Computed values

Task: estimate the r²SCAN result for MnVO4 (manganese vanadium oxide) in Imma.
Answer: conventional cell volume (Z = 4) 247.9 Å³

Q: What does r²SCAN give for Li2BaTa2O7 (lithium barium tantalum oxide) in I4/mmm?
A: The conventional cell volume (Z = 2) is 289.0 Å³.

Task: estimate the r2SCAN+U+rVV10 result for BaMnGe2Cl8 in P-1.
Answer: conventional cell volume (12 atoms) 324.2 Å³ and volume per atom 27.02 Å³

Task: estimate the PBE result for 2H-CuInO2 in P63/mmc.
Answer: conventional cell volume (8 atoms) 113.7 Å³ and volume per atom 14.21 Å³

Q: What does r²SCAN give for LuB in Cmcm?
A: The conventional cell volume (8 atoms) is 132.4 Å³.

Task: estimate the MACE-MPA-0 (machine-learned potential) result for BeZnO2 (beryllium zinc oxide) in I-42d.
Answer: conventional cell volume 149.4 Å³, number of formula units Z 4 and volume per atom 9.336 Å³

Q: What does r²SCAN give for ScPd7Si2 in I4/mmm?
A: The conventional cell volume (20 atoms) is 308.8 Å³.

Q: What does r²SCAN give for Fr4HgAs2 (francium mercury arsenide) in C2/m?
A: The conventional cell volume is 703.5 Å³, the number of atoms in the cell is 14 and the volume per atom is 50.25 Å³.

Q: What does rVV10 give for InGaS3 (indium gallium sulfide) in Cmc2_1?
A: The conventional cell volume is 462.3 Å³ and the number of atoms in the cell is 20.

Task: estimate the r²SCAN result for TeSe3 in Cmmm.
Answer: conventional cell volume 198.2 Å³ and number of formula units Z 2

Task: estimate the PBE result for gold in Fm-3m.
Answer: conventional cell volume (4 atoms) 71.85 Å³ and volume per atom 17.96 Å³

Q: What does r²SCAN give for LaRuIrAsP in C222_1?
A: The conventional cell volume is 374.6 Å³ and the number of atoms in the cell is 20.